First-principles data

* Mg2SiO4 (space group Fd-3m): r2SCAN meta-GGA cell volume 524.2 Å³, number of atoms in the cell 56, volume per atom 9.360 Å³
* Ni3B (space group Cmcm): r2SCAN meta-GGA conventional cell volume (16 atoms) 146.3 Å³
* SeS2 (space group #5): rVV10 unit cell volume 149.2 Å³, number of atoms in the cell 6
* KIrS2 (space group P63/mmc): r2SCAN+rVV10 cell volume 157.7 Å³, number of atoms in the cell 8
* cadmium lead sulfide (CdPbS2) (space group #123): HSE06 hybrid DFT unit cell volume (4 atoms) 94.10 Å³
* D022 TaAl3 (space group #139): DFT (PBEsol) cell volume V (8 atoms) 124.6 Å³
* CsBaAcCl6 (space group P-31c): r2SCAN+rVV10 cell volume 724.1 Å³, number of formula units Z 2
* barium phosphide (BaP) (space group #187): DFT-LDA unit cell volume 126.5 Å³, number of formula units Z 2
* In2Al3P4Sb (space group #160): DFT (PBEsol) cell volume V (hexagonal axes) 721.3 Å³, number of formula units Z 3
* CsGdZnTe3 (space group Cmcm): rev-vdW-DF2 unit cell volume (Z = 4) 863.0 Å³, volume per atom 35.96 Å³
* Ta3Nb3Sn2 (space group Pmm2): MACE-MPA-0 (machine-learned potential) conventional cell volume 150.1 Å³, number of atoms in the cell 8
* neodymium scandium oxide (NdScO3) (space group #62): r2SCAN meta-GGA unit cell volume 259.6 Å³, number of formula units Z 4
* molybdenum tungsten sulfide (Mo3WS8) (space group #44): DFT-LDA unit-cell volume 405.4 Å³, number of formula units Z 2
* silver gold selenide (AgAuSe4) (space group #13): r2SCAN meta-GGA unit cell volume (12 atoms) 287.6 Å³
* TiNbGe (space group I4/mmm): PET-OMat-S (machine-learned potential) cell volume (Z = 4) 207.2 Å³
* tungsten sulfide (WS3) (space group #221): PBE+D3(BJ) unit cell volume (4 atoms) 100.5 Å³